Simulation summary

According to r2SCAN meta-GGA, orthorhombic Ag4ZnGa (space group Pmm2) has an interband contribution to ε_2 at 0.5 eV of 78, an interband contribution to ε_2 at 0.75 eV of 46, an interband contribution to ε_2 at 1 eV of 26, an interband contribution to ε_2 at 1.25 eV of 22, an interband contribution to ε_2 at 1.5 eV of 21 and an interband contribution to ε_2 at 2 eV of 14.

According to r2SCAN meta-GGA, HfZr2Co2 (space group P4/mbm) has an interband contribution to ε_2 at 0.5 eV of 62, an interband contribution to ε_2 at 0.75 eV of 51, an interband contribution to ε_2 at 1 eV of 50, an interband contribution to ε_2 at 1.25 eV of 50, an interband contribution to ε_2 at 1.5 eV of 39 and an interband contribution to ε_2 at 2 eV of 24.

At the r2SCAN meta-GGA level, NaIrIn3 (space group Cmmm) shows an interband contribution to ε_2 at 0.5 eV of 54, an interband contribution to ε_2 at 0.75 eV of 33, an interband contribution to ε_2 at 1 eV of 17, an interband contribution to ε_2 at 1.25 eV of 19, an interband contribution to ε_2 at 1.5 eV of 24 and an interband contribution to ε_2 at 2 eV of 22.

At the r2SCAN meta-GGA level, Mg3Hf2NbN6 (space group C2/m) shows an interband contribution to ε_2 at 0.5 eV of 2.8, an interband contribution to ε_2 at 0.75 eV of 0.62, an interband contribution to ε_2 at 1 eV of 0.29, an interband contribution to ε_2 at 1.25 eV of 1.5, an interband contribution to ε_2 at 1.5 eV of 0.91 and an interband contribution to ε_2 at 2 eV of 0.44.

At the r2SCAN meta-GGA level, tetragonal V2Co2Ir2ZnAl (space group P-4m2) shows an interband contribution to ε_2 at 3 eV of 23 and an interband contribution to ε_2 at 5 eV of 10.

According to r2SCAN meta-GGA, tetragonal BaMgPt2Sn (space group I-4m2) has an interband contribution to ε_2 at 0.5 eV of 61, an interband contribution to ε_2 at 0.75 eV of 41, an interband contribution to ε_2 at 1 eV of 23, an interband contribution to ε_2 at 1.25 eV of 25, an interband contribution to ε_2 at 1.5 eV of 19 and an interband contribution to ε_2 at 2 eV of 9.9.

At the r2SCAN meta-GGA level, orthorhombic Cu9Ag (space group Cmmm) shows an interband contribution to ε_2 at 3 eV of 6.5 and an interband contribution to ε_2 at 5 eV of 6.4.

At the r2SCAN meta-GGA level, Ti5As3N (space group P63/mcm) shows an interband contribution to ε_2 at 3 eV of 14 and an interband contribution to ε_2 at 5 eV of 10.

At the r2SCAN meta-GGA level, monoclinic La4Pd2In5 (space group P2/m) shows an interband contribution to ε_2 at 0.5 eV of 79, an interband contribution to ε_2 at 0.75 eV of 48, an interband contribution to ε_2 at 1 eV of 37, an interband contribution to ε_2 at 1.25 eV of 27, an interband contribution to ε_2 at 1.5 eV of 22 and an interband contribution to ε_2 at 2 eV of 16.

At the r2SCAN meta-GGA level, monoclinic Mg2Al5 (space group C2/c) shows an interband contribution to ε_2 at 0.5 eV of 215, an interband contribution to ε_2 at 0.75 eV of 120, an interband contribution to ε_2 at 1 eV of 78, an interband contribution to ε_2 at 1.25 eV of 60, an interband contribution to ε_2 at 1.5 eV of 40 and an interband contribution to ε_2 at 2 eV of 17.

According to r2SCAN meta-GGA, tetragonal SrPt2AlSi (space group P4/nmm) has an interband contribution to ε_2 at 0.5 eV of 82, an interband contribution to ε_2 at 0.75 eV of 64, an interband contribution to ε_2 at 1 eV of 36, an interband contribution to ε_2 at 1.25 eV of 19, an interband contribution to ε_2 at 1.5 eV of 13 and an interband contribution to ε_2 at 2 eV of 7.9.

According to r2SCAN meta-GGA, tetragonal Nb14WIn (space group P4/mmm) has an interband contribution to ε_2 at 0.5 eV of 109, an interband contribution to ε_2 at 0.75 eV of 74, an interband contribution to ε_2 at 1 eV of 59, an interband contribution to ε_2 at 1.25 eV of 40, an interband contribution to ε_2 at 1.5 eV of 34 and an interband contribution to ε_2 at 2 eV of 23.

According to r2SCAN meta-GGA, orthorhombic TiPd5Cu2 (space group Pbam) has an interband contribution to ε_2 at 3 eV of 15 and an interband contribution to ε_2 at 5 eV of 6.1.

According to r2SCAN meta-GGA, tetragonal V4FeRu5 (space group P4/mmm) has an interband contribution to ε_2 at 3 eV of 36 and an interband contribution to ε_2 at 5 eV of 11.

At the r2SCAN meta-GGA level, orthorhombic La3Ag6In5 (space group Immm) shows an interband contribution to ε_2 at 0.5 eV of 61, an interband contribution to ε_2 at 0.75 eV of 46, an interband contribution to ε_2 at 1 eV of 34, an interband contribution to ε_2 at 1.25 eV of 26, an interband contribution to ε_2 at 1.5 eV of 24 and an interband contribution to ε_2 at 2 eV of 18.

According to r2SCAN meta-GGA, tetragonal Y3MgIn2 (space group P4/mmm) has an interband contribution to ε_2 at 3 eV of 11 and an interband contribution to ε_2 at 5 eV of 5.4.